Calculated properties

formula; space group; case; experiment; theory; remark; result
Pb2SnTiO6; P4/mmm; -; -; GGA-PBE; doubtful; harmonic mean of the directional hole effective masses 0.526 mₑ
InGa2AlAs4; P-4m2; keeping the InGa2AlP4 lattice; -; GGA-PBEsol; -; harmonic mean of the directional hole effective masses 0.154 mₑ
calcite lutetium borate; R-3c; +2% (0001) biaxial strain, out-of-plane dimension fixed; -; r²SCAN; -; "harmonic mean of the directional hole effective masses 1.401 mₑ; half-trace of the in-plane stress tensor (compression negative) 7.896 GPa"
β-lithium antimonide; -; ε_biax = -0.8% in the (001) plane; -; r²SCAN; -; "harmonic mean of the directional hole effective masses 0.297 mₑ; strain energy per atom 0.527 meV per atom; half-trace of the in-plane stress tensor (compression negative) -0.453 GPa"
TiSi2C3; I-4m2; +1% biaxial strain in the (001) plane; -; GGA-PBEsol; -; "harmonic mean of the directional hole effective masses 0.726 mₑ; G_VRH 85.45 GPa; polycrystalline Young's modulus (Hill) 223.1 GPa; C11 388.5 GPa; C12 48.78 GPa"
silicon carbide; P3m1; -; SiC (phase not stated): hole mass 1 m_e (mean value); GGA-PBEsol; -; harmonic mean of the directional hole effective masses 0.567 mₑ
CsK3I4; Pm-3m; -; -; GGA-PBE; -; "harmonic mean of the directional hole effective masses 1.127 mₑ; G_VRH 5.03 GPa; polycrystalline Young's modulus (Hill) 12.90 GPa; ω_max(Γ) of the simulation cell 88.84 1/cm; formation energy referenced to the Fm-3m phases of KI and CsI 23.50 meV per atom; ν_VRH 0.282"
KLaO2; R-3m; +3.6% biaxial strain in the (10-10) plane, other dimensions held; -; LDA; doubtful; harmonic mean of the directional hole effective masses 1.855 mₑ
Y2HfTiO7; Cm; -; -; optB88-vdW; doubtful; harmonic mean of the directional hole effective masses 3.696 mₑ
Ca2ZnN2; I4/mmm; +1.6% (001) biaxial strain, out-of-plane dimension fixed; -; GGA-PBEsol; -; "harmonic mean of the directional hole effective masses 0.772 mₑ; strain energy per atom 4.357 meV per atom; half-trace of the in-plane stress tensor (compression negative) 2.826 GPa"
Al2AsSb; P-4m2; -; -; GGA-PBEsol; -; "harmonic mean of the directional hole effective masses 0.188 mₑ; G_VRH 33.17 GPa; polycrystalline Young's modulus (Hill) 84.37 GPa; C11 112.5 GPa; C12 26.25 GPa"
InGaAlP3; P3m1; +2.4% [0001] uniaxial strain, lateral dimensions fixed; -; r2SCAN+D3(BJ); -; "harmonic mean of the directional hole effective masses 0.272 mₑ; strain energy per atom 6.281 meV per atom; σ_uniaxial (tensile > 0) 3.911 GPa"